First-principles data

Crystal; Space group; Functional; Result
tetragonal URu4B4; I41/acd, tetragonal; r2SCAN; "U 6d partial density of states at the Fermi level per eV per U atom 0.022; U 5f partial density of states at the Fermi level per eV per U atom 0.23; Ru 4d partial density of states at the Fermi level per eV per Ru atom 0.046; B 2p partial density of states at the Fermi level per eV per B atom 0.014"
orthorhombic ZrCrMn; Imma, orthorhombic; r2SCAN; "Zr 4d partial density of states at the Fermi level per eV per Zr atom 0.93; Cr 3d partial density of states at the Fermi level per eV per Cr atom 0.55; Mn 3d partial density of states at the Fermi level per eV per Mn atom 0.66"
monoclinic BaPd3Ga; Cm, monoclinic; r2SCAN; "Ba 5d partial density of states at the Fermi level per eV per Ba atom 0.33; Pd 4d partial density of states at the Fermi level per eV per Pd atom 0.18; Ga 4s partial density of states at the Fermi level per eV per Ga atom 0.048; Ga 4p partial density of states at the Fermi level per eV per Ga atom 0.55"
tetragonal LaMg4; I4/m, tetragonal; r2SCAN; "La 5d partial density of states at the Fermi level per eV per La atom 1.33; La 4f partial density of states at the Fermi level per eV per La atom 0.077"
Ce2Mg17Ru4; I-42m; r2SCAN; "Ce 5d partial density of states at the Fermi level per eV per Ce atom 0.46; Ce 4f partial density of states at the Fermi level per eV per Ce atom 0.48; Ru 4d partial density of states at the Fermi level per eV per Ru atom 0.35"
hexagonal SrY2Zn6; P6/mmm, hexagonal; r2SCAN; "Sr 4d partial density of states at the Fermi level per eV per Sr atom 1.03; Y 4d partial density of states at the Fermi level per eV per Y atom 1.59; Zn 3d partial density of states at the Fermi level per eV per Zn atom 0.011"
monoclinic Na2Pu2TiSe6; C2/m, monoclinic; r2SCAN+rVV10; "Pu 6d partial density of states at the Fermi level per eV per Pu atom 0.011; Pu 5f partial density of states at the Fermi level per eV per Pu atom 0.061; Ti 3d partial density of states at the Fermi level per eV per Ti atom 0.19; Se 4p partial density of states at the Fermi level per eV per Se atom 0.010"
orthorhombic La3Ni3Al; Cmcm, orthorhombic; r2SCAN; "La 5d partial density of states at the Fermi level per eV per La atom 0.90; La 4f partial density of states at the Fermi level per eV per La atom 0.086; Ni 3d partial density of states at the Fermi level per eV per Ni atom 0.44; Al 3p partial density of states at the Fermi level per eV per Al atom 0.70"
monoclinic Nb2V3As2; C2/m, monoclinic; r2SCAN; "Nb 4d partial density of states at the Fermi level per eV per Nb atom 0.46; V 3d partial density of states at the Fermi level per eV per V atom 0.95; As 4s partial density of states at the Fermi level per eV per As atom 0.008; As 4p partial density of states at the Fermi level per eV per As atom 0.065"
orthorhombic Ag4AuAl; Cmmm, orthorhombic; r2SCAN; "Ag 4d partial density of states at the Fermi level per eV per Ag atom 0.046; Au 5d partial density of states at the Fermi level per eV per Au atom 0.070; Al 3p partial density of states at the Fermi level per eV per Al atom 0.48"
cubic FeBe5; F-43m, cubic; r2SCAN; Fe 3d partial density of states at the Fermi level per eV per Fe atom 1.19
tetragonal SrAg2GaSn; I4mm, tetragonal; r2SCAN; "Sr 4d partial density of states at the Fermi level per eV per Sr atom 0.48; Ag 4d partial density of states at the Fermi level per eV per Ag atom 0.072; Ga 4s partial density of states at the Fermi level per eV per Ga atom 0.057; Ga 4p partial density of states at the Fermi level per eV per Ga atom 0.56; Sn 5s partial density of states at the Fermi level per eV per Sn atom 0.045; Sn 5p partial density of states at the Fermi level per eV per Sn atom 0.58"